Simulation summary

| crystal | symmetry | functional | result |
|---|---|---|---|
| MnAlSb2O6 | P1 | r²SCAN+rVV10 | incompressibility 45 GPa |
| LiAlSiS$_{4}$ | P222 | evGW0 | calculated E$_{gap}$ 5.4 eV |